Calculated properties

Formula & Space group & System & Functional & Remark & Result & expt. \\
\hline
ScRu2Ga2 & P4/mbm & - & DFT (r2SCAN) & - & electronic density of states at the Fermi level N(E_F) 0.33 per eV per atom & - \\
NdMnO4 & I41/amd & - & r2SCAN+U & - & net magnetisation without the 4f contribution 0.00 μB per formula unit & - \\
RbNaNpBr6 & P-31c & - & r2SCAN+U & - & absolute value of eQV_zz/h at the sodium nucleus 0.256 MHz; highest Na NQR frequency 0.128 MHz; principal component of the electric field gradient at the bromine site 11.6 ×10²¹ V/m²; electric field gradient asymmetry η at the bromine nucleus 0.40; absolute value of eQV_zz/h at the bromine nucleus 86.8 MHz; highest Br NQR frequency 44.5 MHz & - \\
D0a NbNi3 & - & (010) biaxial strain, ε_∥ = +1.6%, ε_⊥ = 0 & DFT-PBEsol & - & mean density of states in a window of roughly ±0.2 eV centred on E_F 0.667 states/eV per atom; E_strain 10.00 meV atom⁻¹; mean in-plane normal stress in the tension-positive convention 8.067 GPa & - \\
BaCrWO6 & C2 & - & r2SCAN+U & - & absolute value of eQV_zz/h at the chromium nucleus 28.3 MHz; highest Cr NQR frequency 14.3 MHz; principal component of the electric field gradient at the tungsten site -16.0 ×10²¹ V/m²; electric field gradient asymmetry η at the tungsten nucleus 0.07 & - \\
BiCr3(BO3)4 & R32 & for T = 300 K & r2SCAN+U & - & κ_lat (a axis) 8.9 W m-1 K-1; lattice thermal conductivity κ_l in the b direction 8.9 W m-1 K-1; lattice thermal conductivity along the c axis 9.6 W m-1 K-1 & - \\
HfCuSi2 & P4/nmm & - & DFT-PBEsol & - & atomic volume 15 Å³ per atom & - \\
BaCdOPo & P63mc & - & DFT-PBEsol & - & C13 23.43 GPa; C33 50.10 GPa; C44 17.44 GPa; Hill-averaged Poisson ratio 0.309; longitudinal wave velocity of the polycrystalline aggregate 3.015 km/s; aggregate shear-wave velocity V_S 1.584 km/s & - \\
olivine LiMnPO4 & - & - & r2SCAN+U & - & AFM–PM transition temperature T_N 30 K; MFA critical temperature T_c 45 K; Curie–Weiss θ -55 K; magnon bandwidth W 5.0 meV; largest spin-wave velocity 2.1 km/s; lowest magnon velocity 1.4 km/s & Néel temperature = 34.85 K, Curie-Weiss temperature = -80 K (orthorhombic) \\
BaCe2NpN5 & Immm & - & DFT (r2SCAN) & - & principal component of the electric field gradient at the barium site 12.6 ×10²¹ V/m²; electric field gradient asymmetry η at the barium nucleus 0.28; absolute value of eQV_zz/h at the barium nucleus 71.9 MHz; highest Ba NQR frequency 36.4 MHz & - \\
SrAgGa2 & Cmcm & - & DFT (r2SCAN) & - & principal component of the electric field gradient at the gallium site -4.46 ×10²¹ V/m²; electric field gradient asymmetry η at the gallium nucleus 0.42; absolute value of eQV_zz/h at the gallium nucleus 18.5 MHz; highest Ga NQR frequency 9.49 MHz & - \\
AlTe & P-6m2 & - & hybrid DFT (HSE06) & - & calculated E_g (direct) 2.42 eV; calculated band gap in the presence of spin-orbit coupling 1.41 eV; calculated smallest direct gap including spin–orbit coupling (SOC) 2.34 eV & - \\
Li3IBr2 & Imm2 & - & r2SCAN+rVV10 & - & E_form -1.6 eV per atom & - \\
Zn2NBr & Pna21 & - & TASK & - & calculated energy difference ΔE_g between the smallest direct and fundamental band gaps in TASK 0.00 eV & - \\
Mg3Al9O15N & Pm & - & DFT (r2SCAN) & - & E_form -3.1 eV per atom & - \\
IrO2(100) [P42/mnm]/AlTaO4(010) [Pbcn] & - & - & r2SCAN+rVV10 & this method failed a lab check: work of separation & work of separation 1.49 J m-2 & - \\
LaCoAs2 & P4/nmm & - & DFT (r2SCAN) & - & absolute value of eQV_zz/h at the cobalt nucleus 27.9 MHz; highest Co NQR frequency 5.88 MHz & - \\
Na2Mg2SbP & P4mm & - & DFT (r2SCAN) & - & E_hull 32 meV atom⁻¹; E_coh 2.60 eV per atom; mass density 2.82 g/cm^3; ΔH_f (incl. SOC) -0.684 eV per atom & - \\
SrInSn(0001) slab & P63/mmc & terminated by half a plane of Sr over Sn & DFT (r2SCAN) & - & specific surface energy 0.7 J m-2 & - \\
AgGaSiSe4 & I-4 & Sn at the Ga position, in the growth limit that most favours this defect & r2SCAN+rVV10 with HSE06 band edges & - & E_f(q = +1, E_F = E_VBM) -0.59 eV; E_f(q = 0, E_F = E_VBM) 0.79 eV; E_f(q = -1, E_F = E_VBM) 2.31 eV & - \\
Tl3ScIn2Se6 & P-3m1 & - & r2SCAN+rVV10 & - & mass density 7.15 g/cm^3; energy above the lowest-energy combination of other phases 12 meV atom⁻¹; E_coh 3.65 eV per atom & - \\
Ca2SnBi2 & P63/mmc & - & r2SCAN+rVV10 & - & ħω_p (intraband, unscreened) 2.86 eV; lowest principal unscreened plasma frequency 2.49 eV; lowest bulk plasmon energy 11.92 eV; localised surface plasmon Q factor (−ε_1/ε_2) for 633 nm light 0.23; fraction of incident sunlight absorbed by an opaque specimen 46 %; luminous transmittance T_lum for a 10 nm thin film 33 % & - \\
Ba2Pd6AgGe & C2/m & - & DFT (r2SCAN) & - & stiffness matrix element C44 28.0 GPa; stiffness matrix element C55 29.3 GPa; stiffness matrix element C66 31.4 GPa; stiffness matrix element C15 -8.1 GPa; stiffness matrix element C25 -15.2 GPa; stiffness matrix element C35 -10.6 GPa & - \\
amorphous O0.6667Ge0.3333 & - & Mn at the Ge position, mean across sites & hybrid DFT (HSE06) & this method missed its lab check; a learned potential made the glass; only 2 of 6 sites gave a value & vertical defect level above E_v, charge state -1 to -2 6.27 eV; vertical charge transition level below the CBM, charge -1 to -2 -1.09 eV & - \\
BaAgAlH6(110) slab & F-43m & d_slab = 8.1 Å & DFT-PBEsol & - & specific surface energy 0.4 J m-2 & - \\
Mn5Rh & Cmmm & - & DFT (r2SCAN) & - & atomic volume 14 Å³ per atom & - \\
Zr2RuPd & P4/mmm & - & DFT (r2SCAN) & - & mean Bader atomic volume of zirconium 13.8 Å^3; mean Bader atomic volume of ruthenium 22.1 Å^3; mean Bader atomic volume of palladium 22.1 Å^3 & - \\
Y8Se3 & R-3m & - & DFT-PBEsol & - & atomic volume 28 Å³ per atom & - \\
DyPtSb & F-43m & vacant Sb site, in the growth limit that most favours this defect & r2SCAN with HSE06 band edges & further charges may be stable & defect formation energy at mid-gap 3.03 eV & - \\
α-Li2IrO3 & C2/m & - & PBE+D3 & - & E_form -1.4 eV per atom & - \\
V3C & Pnma & - & DFT-PBEsol & - & θ_D from elastic constants 567.9 K & - \\
Ag2SbF8 & C2/m & - & r2SCAN+rVV10 & - & density of states at the Fermi level with spin-orbit coupling 0.11 per eV per atom & - \\